With r2SCAN, we obtain for RbHgScF6 [P312] (remark: doubtful: two programs disagree under PBEsol) a lattice constant c of 5.727 Å. Calculations on Pd2TlP2 [I4/mmm] with r2SCAN yield a modulus of rigidity (G) of 18 GPa and a Young's modulus (Y) of 48 GPa. Calculations on O vacancy in zircon-type YAsO4 [I41/amd] with DD-RSH-CAM (remark: further charges may be stable) yield a (2+/0) CTL above the VBM of 3.36 eV and a (2+/0) CTL below the CBM of 4.79 eV. With Boltzmann equation in r²SCAN+rVV10, we obtain for WO2 [R3m] (temperature: 300) a r²SCAN+rVV10 κl,avg at T = 300 K of 180.0 W m-1 K-1, a 300 K lattice thermal conductivity (LTC) in the lowest-κ direction from r2SCAN Boltzmann transport calculations of 4.27 W m-1 K-1, a lattice thermal conductivity anisotropy ratio κ_max/κ_min at 300 K (BTE, r2SCAN) of 62.78, a mean fractional phonon linewidth at T = 300 K from r²SCAN Boltzmann transport calculations of 0.33 % and an off-diagonal fraction κOD/κL at 300 K (BTE, r2SCAN) of 0.02 %. Calculations on LaPd2Si [Pnma] with r2SCAN yield a magnitude of CQ(Pd) of 149 MHz, a highest-frequency Pd NQR line of 39.5 MHz, a Si-site Vzz of 2.12 ×10²¹ V/m² and a η of the EFG at Si of 0.86. With PBEsol+DMFT, we obtain for SrRh2B2N [I4/mmm, #139] a largest paramagnetic-state d-shell local moment at long times of 0.032 Bohr magnetons, a maximum equal-time d-shell moment of 1.177 Bohr magnetons and a quasiparticle mass enhancement factor m*/mb of 1.086. Calculations on TiSn2O6 [P42/mnm, #136] (T/K = 300) with r2SCAN yield a cutoff frequency for 50% of the phonon heat transport in 100 nm grains of 113 1/cm and a cutoff frequency for 90% of the phonon heat transport in 100 nm grains of 269 1/cm. Calculations on ZnMn4Se8 [F-43m, #216] with r2SCAN yield a Zn 3d partial density of states at the Fermi level per eV per Zn atom of 0.008, a Mn 3d partial density of states at the Fermi level per eV per Mn atom of 0.32 and a Se 4p partial density of states at the Fermi level per eV per Se atom of 0.36.